Formula, Symmetry, System, Theory, Remark, Result, measured
tetragonal TlAg₂AlTe₄, I-4, -, r2SCAN+rVV10, -, density 6.14 g/cm³; energy above competing phases 50 meV/atom; cohesive energy 3.06 eV/atom, -
"amorphous TiO₂–Bi₂O₃ (85.7 mol% TiO₂, 14.3 mol% Bi₂O₃)", -, -, r2SCAN+rVV10, a learned potential made the glass, density 5.44 g/cm³, -
B1 zinc monosulfide, -, no spin, r2SCAN+rVV10, -, density 5.05 g/cm³; cohesive energy 3.07 eV/atom, "ZnS (wurtzite, P63mc): density 4.1 g/cm³ (300 K); ZnS (zinc blende, F-43m): cohesive energy 609 kJ/mol"
rhombohedral Ca₂Cu₁₅Zn₂, R-3m, -, r²SCAN, -, density 7.40 g/cm³; energy above competing phases 17 meV/atom; cohesive energy 3.54 eV/atom; states at Fermi level 0.36 per eV per atom, -
amorphous Fe70B20Si10, -, -, r²SCAN, a learned potential made the glass, density 6.967 g/cm³; mean coordination 11.95; mean bond length 2.458 Å; formation energy -0.040 eV/atom, -
orthorhombic Ba₂BiAlSeS₄, Pnma, -, r2SCAN+rVV10, -, density 4.81 g/cm³; energy above competing phases -6 meV/atom; cohesive energy 4.52 eV/atom, -
amorphous Zr94Sc6 oxide, -, -, r2SCAN+rVV10, a learned potential made the glass, density 5.426 g/cm³; Young's modulus 136 GPa; mean coordination of the cations 6.59; mean bond length 2.136 Å; formation energy -3.66 eV/atom, -
cubic Hg₃Te₂I₂, I2₁3, -, r²SCAN, -, density 7.080 g/cm³; mean distance to the nearest neighbour 2.868 Å; lattice constant a 10.14 Å; mean distance from the I site to its 3 nearest neighbours 3.252 Å, "Hg3Te2I2 (monoclinic, C2/c): density 7.508 g/cm³ (calculated from X-ray cell)"
monoclinic K₄NiO₄, C2/m, spins alternating (110) planes, r²SCAN, -, density 2.939 g/cm³; mean distance to the nearest neighbour 2.188 Å, -
trigonal InGeSi, P-3m1, -, r²SCAN, -, density 5.05 g/cm³; cohesive energy 3.64 eV/atom; states at Fermi level 0.14 per eV per atom, -
amorphous Al₂O₃-La₂O₃ (molar ratio 85:15), -, -, r2SCAN+rVV10, a learned potential made the glass, density 3.78 g/cm³, -
weberite-type La₃TaO₇, -, -, r²SCAN, -, density 7.14 g/cm³; energy above competing phases -52 meV/atom; cohesive energy 7.25 eV/atom, -
orthorhombic CaPd₅P₂, Immm, -, r²SCAN, -, density 8.01 g/cm³, -
orthorhombic LiTi₂N₃, Fddd, -, r²SCAN, -, density 4.30 g/cm³; energy above competing phases 14 meV/atom; cohesive energy 5.82 eV/atom, -
HfBi2, P4/nmm, -, r²SCAN, -, density 12.21 g/cm³; mean distance to the nearest neighbour 3.076 Å; lattice constant a 4.301 Å; lattice constant c 8.772 Å; mean distance from the Bi site to its first shell of neighbours 3.137 Å, -
orthorhombic ordered TiGe₁.₅Si₀.₅, Pmma, -, r²SCAN, -, density 6.05 g/cm³; energy above competing phases 53 meV/atom; cohesive energy 4.70 eV/atom; states at Fermi level 0.25 per eV per atom, -